According to r2SCAN, MgIn2(BO3)2 (P-1) (at 600 K) has a lattice thermal conductivity (a) of 3.0 W/(m K), a lattice thermal conductivity (b) of 1.9 W/(m K) and a lattice thermal conductivity (c) of 1.4 W/(m K). According to PBEsol, YCoSi2 (Cmcm) has a calculated band gap of 0.00 eV. According to HSE06, Al on Sn's site in Zn2Sn2As3N (C2) has a transition level above valence band (0/-1) of 0.01 eV and a transition level below conduction band (0/-1) of 0.27 eV. According to r2SCAN, a (213)-oriented Ba6RhPt2 surface (Pnnm) has a work function of 2.24 eV. At the r2SCAN level, AgGa5S8 (F-43m) shows a density of 4.39 g/cm³, an energy above competing phases of 123 meV/atom and a cohesive energy of 3.55 eV/atom. At the r2SCAN+rVV10 level, Y5GaBi2 (Pnma) shows an electrons per atom (filled shells, Bi 6s) of 1.6, a band centre from the Fermi level (filled shells, Bi 6s) of -11.41 eV, an electrons per atom (filled shells, Bi 6p) of 3.8 and a band centre from the Fermi level (filled shells, Bi 6p) of -3.02 eV. At the r2SCAN+rVV10 level, C18H24MgN2O10 (P-1) shows an electron density of states mass of 8.8 m_e, an effective density of conduction states at 300 K of 6.6e+20 per cm³, a distance to the next conduction band of 0.00 eV, a hole mass of 3.3 m_e, a hole density of states mass of 5.4 m_e and an effective density of valence states at 300 K of 3.2e+20 per cm³. At the r2SCAN level, TlRu(SO4)2 (C2/m) shows a mean Bader basin volume (Tl) of 30.6 Å³, a mean Bader basin volume (Ru) of 11.9 Å³, a mean Bader basin volume (S) of 3.7 Å³ and a mean Bader basin volume (O) of 14.7 Å³. According to PBEsol, Y2O2ClBr (P4mm) has a hole mass (harmonic mean over directions) of 0.907 m_e, a shear modulus (Hill average) of 25.44 GPa, a Young's modulus (Hill average) of 61.73 GPa, an elastic constant C11 of 160.0 GPa and an elastic constant C12 of 42.87 GPa. According to HSE06, Co3Al (P4/mmm) has a density of states within about 0.2 eV of the Fermi level of 0.260 states/eV per atom, a spin polarisation near the Fermi level of -4.84 % and a largest spin moment on one atom of 2.252 μB. At the r2SCAN level, Tl2SrPbO6 (R3) shows a nearest neighbours (Pb–O) of 2.19 Å, a nearest neighbours (Tl–O) of 2.19 Å and a nearest neighbours (Sr–O) of 2.42 Å. At the r2SCAN level, ScHf2Co2 (P4/mbm) shows a plasma frequency of 2.55 eV, a rms Fermi velocity of 2.14 ×10⁵ m/s, a resistivity times mean free path of 17.7 ×10⁻¹⁶ Ω m², a lowest plasma frequency of 2.20 eV, a highest plasma frequency of 3.13 eV and a resistivity times mean free path along best axis of 11.7 ×10⁻¹⁶ Ω m². At the r2SCAN level, HfGa3Al2 (Cmmm) shows a volume of 16.7 Å³/atom. According to r2SCAN, V2Ni9Sb (P4/mmm) has an elastic constant (C11) of 304 GPa, an elastic constant (C12) of 165 GPa, an elastic constant (C13) of 168 GPa, an elastic constant (C33) of 283 GPa, an elastic constant (C44) of 94.4 GPa and an elastic constant (C66) of 125 GPa. At the r2SCAN level, CuPdTeO6 (C2/c) (temperature: 300 K) shows a median speed (heat carriers along the worst direction) of 1.6 km/s and a median lifetime (heat carriers along the worst direction) of 14 ps. According to r2SCAN with HSE06 band edges, the point defect O_{i} in brownmillerite-type Sr2In2O5 (under the most favorable growth conditions for the defect) (remark: further charges may be stable) has a formation energy with Fermi level at valence band top (charge 0) of 1.74 eV, a formation energy with Fermi level at valence band top (charge -1) of 2.42 eV and a formation energy with Fermi level at valence band top (charge -2) of 3.43 eV.